Simulation summary

1. RuPS (space group P21/c): a search for surface states (r2SCAN) calculated surface electronic gap from a semilocal exchange-correlation functional 0.00 eV
2. Li32TiTa31O64 (space group P-6m2): DFT (r2SCAN) enthalpy of formation -2.59 eV atom⁻¹
3. CaWO₄(001)/Bi₁₂SiO₂₀(100) junction: r2SCAN+rVV10 with HSE06 band edges valence band offset E_v(CaWO₄) − E_v(Bi₁₂SiO₂₀) -0.90 eV
4. C₂₂H₁₃IO₂ (space group P-1, no. 2): r2SCAN+rVV10 principal component of the electric field gradient at the iodine site 111 ×10²¹ V/m², I quadrupolar asymmetry parameter η_Q 0.10, magnitude of e²qQ/h at the I site 1846 MHz, highest I NQR frequency 553 MHz
5. Ho₄NiGa₁₂ (space group Im-3m, no. 229), (110)-oriented surface, terminated by a half layer of Ga, with Ho₂Ga₂ beneath and, on the other side, terminated by a half layer of Ga, with 2 Ga and Ho₂NiGa₂ beneath: DFT (r2SCAN) average surface formation energy 1.24 J m⁻², tensile surface stress averaged over both faces and all in-plane directions 0.8 N/m
6. β-zinc tetraborate, free holes: r2SCAN+SOC thermopower at room temperature for a doping level of 1e+18 cm⁻³ 606 μV K⁻¹, thermopower at room temperature for a doping level of 1e+19 cm⁻³ 408 μV K⁻¹, thermopower at room temperature for a doping level of 1e+20 cm⁻³ 217 μV K⁻¹, thermopower at room temperature for a doping level of 1e+21 cm⁻³ 69 μV K⁻¹
7. Bi2Ta3S6 (space group P63/mcm): DFT (r2SCAN) modulus of rigidity (G) 28.1 GPa, Young's modulus 75.1 GPa, Poisson's ratio 0.34, crystal density 7.68 g/cm^3, B 75.8 GPa, universal elastic anisotropy index 6.1
8. RuNiGaAl (space group Pmmm), neutral Ga vacancy, 32-atom cell, from the pure elements: DFT (r2SCAN) defect formation energy 2.21 eV
9. silver thioaluminate (space group R3m, no. 160): HSE06+BSE R(589 nm) 23.89 %, index of refraction at 589 nm 2.912; vs experiment: AgAlS2 (chalcopyrite, I-42d): refractive index = 2.3
10. Hg3SeS2 (space group Cmc21): r2SCAN+SOC (remark: The undoped crystal's own electrons and holes change the coefficient by 10 μV/K or more up to 10¹⁹ per cm³ at 300 K, up to 10²⁰ at 600 K and up to 10²⁰ at 900 K, and the second set's often at heavier doping and lower temperature too. Those values, of which some even have their sign reversed, hang on the gap, and on giving electrons and holes the same relaxation time. r2SCAN can close a real gap. HSE06 gives these bands a gap of 0.23 eV) Seebeck coefficient at zero doping and 300 K with 1/τ(E) ∝ DOS(E) -47 μV K⁻¹, Seebeck coefficient at zero doping and 600 K with 1/τ(E) ∝ DOS(E) -37 μV K⁻¹, Seebeck coefficient at zero doping and 900 K with 1/τ(E) ∝ DOS(E) -34 μV K⁻¹
11. GeV₃O₉ (space group Cc, no. 9): hybrid DFT (HSE06) high-frequency dielectric constant 4.14, refractive index (RI) 2.04, optical anisotropy Δn 0.073, normal-incidence reflectivity from ε_∞ 0.116, electronic dipole polarizability 23.1 Å³ per formula unit
12. Tl₂Y₂ZrSe₆ (space group C2/m, no. 12): r2SCAN+rVV10 shifted to the HSE06 gap 589 nm index of refraction with vibration direction approximately normal to (100) 3.02, b-axis refractive index at 589 nm 3.15, principal index of refraction at λ = 589 nm with vibration direction 8° from c 3.27
13. Sc₂Mg₂Ag₂CdTl (space group P-4m2, no. 115): DFT (r2SCAN) first-neighbor distance r(Mg–Ag) 2.94 Å, first-neighbor distance r(Mg–Cd) 2.94 Å, first-neighbor distance r(Sc–Ag) 2.97 Å, first-neighbor distance r(Sc–Tl) 2.97 Å
14. EuZrS3 (space group Pnma), at 600 K: DFT (r2SCAN) lattice thermal conductivity (k_L) 1.1 W/(m·K), κ_lat without phonon-isotope scattering 1.1 W/(m·K), κ_L at 100 nm grain size 0.99 W/(m·K), thermal diffusivity due to phonons 0.63 mm²/s, ρc_v 1.77 MJ/(m³ K), anharmonic phonon line width in % of frequency (heat-capacity-weighted average) 6.3
15. magnesium germanium diphosphide (space group I-42d, no. 122), calculated at 600 K: DFT (r2SCAN) phonon thermal conductivity along the a axis 10 W/(m·K), lattice thermal conductivity κ_l in the b direction 10 W/(m·K), c-axis lattice thermal conductivity 12 W/(m·K)
16. Zr₃Co₄As₄ (space group Pm, no. 6): DFT (r2SCAN) (ρλ)_max (worst transport axis) 244 ×10⁻¹⁶ Ω m²
17. Ba₃MgIrO₆ (space group R-3c, no. 167): hybrid DFT (HSE06) calculated band gap 1.46 eV
18. KLiBe2P2 (space group P-3m1): MN12-SX calculated lowest direct bandgap 2.130 eV
19. delafossite PdCoO2 (space group R-3m), -1.2% biaxial strain in the (0001) plane: DFT (r2SCAN) lowest ω_opt(Γ) (< 0 if imaginary) 161.8 1/cm
20. CaRh₃Si₇ (space group R-3c, no. 167): DFT (r2SCAN) average interband ε₂ between 800 and 2500 nm 17
21. Cd₄ZnS₅ (space group R3m, no. 160), neutral Cd monovacancy, lattice site 3a (0 0 0.4), μ_Cd at the Cd-rich limit: DFT (r2SCAN) ΔM_tot 0.0 μ_B
22. CdIn2Se4 (space group I-42m): derived from AMSET without the carriers' screening of phonons (r2SCAN's bands fitted to HSE06's, with spin-orbit coupling), and from the phonons' Boltzmann equation (r2SCAN+rVV10) ZT_max (p-type, T = 600 K, κ_ph scaled from 300 K) 0.21
23. NaBa₃SbO₆ (space group R-3c, no. 167): DFT (r2SCAN) C11 157 GPa, C12 73.4 GPa, C13 49.1 GPa, C33 158 GPa, C44 39.7 GPa, C14 -3.2 GPa
24. double perovskite Ca₂CoWO₆: r2SCAN+U shifted to the HSE06 gap c-axis refractive index at 589 nm 2.21, index of refraction for 589 nm light polarized perpendicular to the bc-plane 2.23, b-axis refractive index at 589 nm 2.25
25. CoPt6Ge (space group Fmmm): r2SCAN+SOC magnetic anisotropy constant K 0.49 MJ/m³, magnetocrystalline anisotropy energy 0.36 meV per magnetic atom
26. Sn₃Te₄ (space group R-3m, no. 166): r2SCAN, from the Fermi surface r2SCAN mean plasma frequency ω_p 3.54 eV
27. Rb₂ThAu₂Se₄ (space group C2/m, no. 12): DFT (r2SCAN) average volume per atom 29.9 Å³/atom
28. Hf3Pt3Zn2 (space group P63/mcm): DFT (r2SCAN) (ρλ)_max (worst transport axis) 17.6 ×10⁻¹⁶ Ω m²
29. Y₂Cu₂Ga₃ (space group C2/m, no. 12): DFT (r2SCAN) imaginary part of the interband dielectric function at 0.5 eV 60, imaginary part of the interband dielectric function at 0.75 eV 47, imaginary part of the interband dielectric function at 1 eV 40, imaginary part of the interband dielectric function at 1.25 eV 32, imaginary part of the interband dielectric function at 1.5 eV 24, imaginary part of the interband dielectric function at 2 eV 18
30. Mg31Ru32AlP32 (space group Cm): DFT (r2SCAN) crystal density 5.95 g/cm^3, decomposition energy (negative if stable) 11 meV atom⁻¹, atomization energy per atom 4.51 eV atom⁻¹, total density of states (TDOS) at E_F 0.40 per eV per atom
31. Ba₃Au₂In₉ (space group Immm, no. 71): DFT (r2SCAN) Ba-5d N(E_F) per eV per Ba atom 0.51, Au-5d N(E_F) per eV per Au atom 0.081, In-5s N(E_F) per eV per In atom 0.073, In-5p N(E_F) per eV per In atom 0.31
32. Sc₃MgN (space group Cm, no. 8): DFT (r2SCAN) modulus of rigidity (G) 38.6 GPa, Young's modulus 98.6 GPa, Poisson's ratio 0.28, crystal density 3.02 g/cm^3, B 73.0 GPa, universal elastic anisotropy index 2.1